- wolframite-type MnMoO4 (P2/c): HSE spin moment at the Mn site 4.15 μ_B
- beta-MnS (F-43m, #216): r²SCAN spin moment at the Mn site 4.12 μ_B [experiment: ordered moment 5 μB (β, for Mn, 4.7 K)]